DFT results

CoAgAl [P3m1]
functional: PBEsol+DMFT
Sommerfeld parameter γ: 33.90 mJ/(mol K²)

Ni1 W1 [Cmcm]
functional: PBEsol+DMFT
Sommerfeld parameter γ: 3.826 mJ/(mol K²)

Hf1 Mo1 Nb2 [Immm]
functional: PBEsol+DMFT
Sommerfeld parameter γ: 11.008 mJ/(mol K²)

Hf2 Te6 Ti1 [P-3m1]
functional: PBEsol+DMFT
Sommerfeld parameter γ: 7.371 mJ/(mol K²)